First-principles data

Crystal, Space group, Case, Method, Remark, Result
orthorhombic BaDy2NiO5, Immm, -, HSE06 hybrid DFT, 4f levels left out, theoretical E_gap 3.63 eV
RaBrCl, Pnma, -, r²SCAN+rVV10 shifted to the HSE06 gap, -, direct absorption onset at α = 1 μm⁻¹ 5.95 eV; theoretical optical absorption onset relative to E_g 0.16 eV; direct absorption onset at α = 10 μm⁻¹ 6.64 eV; optical absorption coefficient for vertical transitions at a wavelength of 589 nm 0.00 per μm; limiting efficiency of a 0.5-micrometre-thick solar cell based on the direct absorption spectrum 0.0 %
monoclinic BaLaCl5, C2/c, -, r²SCAN+rVV10, -, K/μ 2.60; speed of sound (longitudinal) 3.96 km s⁻¹; transverse sound velocity 2.00 km s⁻¹; average acoustic velocity 2.24 km s⁻¹; Debye temperature θ_D 222 K; κ_min 0.49 W/(m·K)
Sc2FeVO6, R3, -0.8% biaxial strain in the (0001) plane, HSE06 hybrid DFT, -, net magnetization 0.70 μB per atom
triclinic Cu2AlGaSTe3, P1, -, DFT (PBEsol), -, ΔH_f -0.35 eV/atom
antiperovskite Sr3SbN, Pm-3m, -, HSE06 with spin-orbit coupling, -, HSE06 direct–fundamental gap difference including SOC 0.00 eV; E_g(HSE06) − E_g(HSE06+SOC) 0.09 eV
tetragonal MgNi2O4, I41/a, -, PBEsol+U, -, total (electronic + ionic) dielectric constant 14.1
LaS2, Pnma, holes, r²SCAN + spin-orbit coupling, "The undoped crystal's own electrons and holes change the coefficient by 10 μV/K or more up to 10¹⁸ per cm³ at 900 K, and the second set's often at heavier doping and lower temperature too. Those values hang on the gap, and on giving electrons and holes the same relaxation time. r2SCAN usually makes a gap too narrow. HSE06 gives these bands a gap of 1.30 eV", Seebeck coefficient at 600 K and a carrier concentration of 1e+18 cm⁻³ 662 μV/K; Seebeck coefficient at 600 K and a carrier concentration of 1e+19 cm⁻³ 464 μV/K; Seebeck coefficient at 600 K and a carrier concentration of 1e+20 cm⁻³ 267 μV/K; Seebeck coefficient at 600 K and a carrier concentration of 1e+21 cm⁻³ 81 μV/K